Computed values

r²SCAN+rVV10 run on orthorhombic distrontium silicide finished: cell volume V (Z = 4) = 394.7 Å³
DFT-PBE run on ScHf2V (No. 25) finished: cell volume V (Z = 1) = 82.75 Å³
r²SCAN+rVV10 run on Ac3AgSiSe7 (No. 173) finished: cell volume V (Z = 2) = 663.8 Å³
DFT-r2SCAN run on silica (SiO2) (No. 8) finished: cell volume V = 1353 Å³, number of atoms in the cell = 72
DFT-r2SCAN run on LiIn2SbO6 (No. 4) finished: cell volume V = 237.8 Å³, number of formula units Z = 2, volume per atom = 11.89 Å³
r²SCAN+D3(BJ) run on Mg2AsI (No. 160) finished: cell volume V (hexagonal axes) = 372.8 Å³, number of formula units Z = 3
optB88-vdW run on Ba2ZrNbO6 (No. 225) finished: cell volume V (40 atoms) = 576.5 Å³, volume per atom = 14.41 Å³
DFT-PBEsol run on LaAu2Cd2 (I4/mmm) finished: cell volume V (Z = 2) = 227.2 Å³, volume per atom = 22.72 Å³
PET-OMat-S (machine-learned potential) run on CoNi7Si4 (No. 164) finished: cell volume V = 130.7 Å³, number of formula units Z = 1
rev-vdW-DF2 run on KH (Fm-3m) finished: cell volume V (Z = 4) = 178.4 Å³
PET-OMat-S (machine-learned potential) run on Al2TeS2 (No. 9) finished: cell volume V = 503.2 Å³, number of formula units Z = 4
PET-OMat-S (machine-learned potential) run on HfTi4MoN6 (C2/m) finished: cell volume V = 242.6 Å³, number of atoms in the cell = 24
r²SCAN+rVV10 run on K2SrNpBr8 (P2/m) finished: cell volume V = 454.8 Å³, number of atoms in the cell = 12
PET-MAD-S 1.6 (machine-learned potential) run on Nb4Al3 (No. 191) finished: cell volume V (7 atoms) = 117.1 Å³, volume per atom = 16.72 Å³
PET-OMat-S (machine-learned potential) run on CaPd2PAs (No. 107) finished: cell volume V = 182.0 Å³, number of atoms in the cell = 10, volume per atom = 18.20 Å³
DFT-HSE06 run on ZrAuGa (F-43m) finished: cell volume V = 245.1 Å³, number of formula units Z = 4
r²SCAN+rVV10 run on Sr3Ge2O7 (I4/mmm) finished: cell volume V = 289.4 Å³, number of atoms in the cell = 24
rev-vdW-DF2 run on MoSn4S8Se2 (No. 156) finished: cell volume V = 337.3 Å³, number of formula units Z = 1
r²SCAN+U run on ZnMnAsO6 (No. 163) finished: cell volume V = 177.8 Å³, number of atoms in the cell = 18
GFN1-xTB (tight binding) run on GaAlAs2 (No. 216) finished: cell volume V (64 atoms) = 1460 Å³
PBE+U run on Cs2Mn6O13 (No. 12) finished: cell volume V (Z = 2) = 558.6 Å³
r²SCAN0 run on hafnium indium carbide MAX phase finished: cell volume V (Z = 2) = 140.1 Å³
DFT-PBEsol run on vacancy-ordered double perovskite cesium hexabromostannate (No. 225) finished: cell volume V (Z = 4) = 1262 Å³, volume per atom = 35.07 Å³
CHGNet 0.3.0 (machine-learned potential) run on SrNi3O4 (Pm-3n) finished: cell volume V = 191.7 Å³, number of atoms in the cell = 16
DFT-r2SCAN run on Cs2AgPdCl5 (No. 123) finished: cell volume V (Z = 1) = 269.8 Å³
r²SCAN+U run on AgUF6 (R-3) finished: cell volume V (hexagonal axes) = 424.3 Å³, number of formula units Z = 3
DFT-PBEsol run on LaLiGe (P63mc) finished: cell volume V = 136.1 Å³, number of atoms in the cell = 6, volume per atom = 22.69 Å³
DFT-r2SCAN run on Mg2PdCu3 (No. 166) finished: cell volume V (hexagonal axes) = 264.6 Å³, number of atoms in the cell = 18, volume per atom = 14.70 Å³
DFT-r2SCAN run on PtTl2 (No. 140) finished: cell volume V (Z = 4) = 271.8 Å³, volume per atom = 22.65 Å³
DFT-PBE run on InGaAlN3 (No. 8) finished: cell volume V = 305.4 Å³, number of atoms in the cell = 24
PET-OMat-S (machine-learned potential) run on KRb2YI6 (No. 148) finished: cell volume V (hexagonal axes) = 1534 Å³, number of formula units Z = 3
EAM (force field) run on CoNiAg2Cu4 (No. 6) finished: cell volume V = 106.4 Å³, number of atoms in the cell = 8